First-principles data

[revTPSS] alpha-tristrontium phosphate: isotropic shear modulus = 48.4 GPa, isotropic Young's modulus = 123 GPa, isotropic Poisson's ratio = 0.273, elastic constant C11 = 152 GPa, elastic constant C12 = 59.9 GPa, elastic constant C13 = 50.8 GPa